Computed values

Q: What does MACE-MPA-0 (machine-learned potential) give for BaMgAuSi2 (I-4m2)?
A: The volume per atom is 22.4 Å3/atom.